Cl<sub>2</sub>H<sub>4</sub>MgS<sub>2</sub> (space group C2/m, #12) / r2SCAN+rVV10 / volume of the conventional unit cell (18 atoms): 295.0 Å³
I<sub>2</sub>O<sub>2</sub>Pb<sub>2</sub>Zn (space group C2/m, #12) / r2SCAN+rVV10 / volume of the conventional unit cell: 334.2 Å³ / number of formula units Z: 2 / volume per atom: 23.87 Å³
Hg<sub>2</sub>SeTe<sub>5</sub>Zn<sub>4</sub> (space group P3m1, #156) / PET-OMAD-S (machine-learned potential) / volume of the conventional unit cell (Z = 1): 349.7 Å³
rubidium cyanate (RbOCN) (space group Ima2, #46) / r²SCAN / volume of the conventional unit cell: 290.6 Å³ / number of atoms in the cell: 16
B<sub>8</sub>LaLu (space group Pmc2<sub>1</sub>, #26) / PBEsol / volume of the conventional unit cell: 205.6 Å³ / number of formula units Z: 2 / volume per atom: 10.28 Å³
In2Al2NAs3 (space group P3m1) / MACE-MPA-0 (machine-learned potential) / volume of the conventional unit cell (8 atoms): 183.2 Å³
1T-niobium disulfide (space group P-3m1, #164) / optPBE-vdW / volume of the conventional unit cell (3 atoms): 60.47 Å³
MgBe2Te3 (space group Imm2) / PBEsol / volume of the conventional unit cell: 304.2 Å³ / number of atoms in the cell: 12
Ta4Pd (space group Fmmm) / MACE-MPA-0 (machine-learned potential) / volume of the conventional unit cell (20 atoms): 351.1 Å³
HfNi<sub>3</sub> (space group P6<sub>3</sub>/mmc, #194) / r²SCAN / volume of the conventional unit cell (Z = 2): 100.6 Å³
CoCuPd<sub>6</sub> (space group Fm-3m, #225) / r²SCAN / volume of the conventional unit cell: 454.4 Å³ / number of formula units Z: 4
F<sub>6</sub>MgPbZn (space group P-31c, #163) / r²SCAN / volume of the conventional unit cell (Z = 2): 255.1 Å³ / volume per atom: 14.17 Å³
AgZnZr (space group P6<sub>3</sub>/mmc, #194) / r²SCAN / volume of the conventional unit cell (Z = 2): 105.8 Å³
wolframite nickel tungstate / r²SCAN / volume of the conventional unit cell (12 atoms): 127.2 Å³
hexagonal tungsten carbide / PBE / volume of the conventional unit cell (2 atoms): 21.02 Å³
Au<sub>2</sub>La<sub>3</sub>N (space group C2/c, #15) / r²SCAN / volume of the conventional unit cell: 627.1 Å³ / number of formula units Z: 4